formula; space group; functional; sunlight absorbed by an opaque piece [%]; daylight through a 10 nm film [%]; width of hyperbolic range [eV]; mean interband ε2 from 800 to 2500 nm
HfTi4Se10; P-3m1, trigonal; r2SCAN+rVV10; 59; 43; 0.00; 12
CeAuSb; P63/mmc, hexagonal; r2SCAN+rVV10; 50; 21; 0.00; 16
TiNiGe; Pnma, orthorhombic; DFT (r2SCAN); 44; 21; 0.00; 41
TiFe6Ge6; P6/mmm, hexagonal; DFT (r2SCAN); 44; 20; 0.00; 44
PrYbSe3; Cmcm, orthorhombic; r2SCAN+rVV10; 76; 72; 0.00; 5.8
Pr2Mn3Cu9As7; P-6, hexagonal; DFT (r2SCAN); 49; 20; 0.00; 18
Rb2Tl2Te3; C2/m, monoclinic; r2SCAN+rVV10; 65; 68; 0.66; 11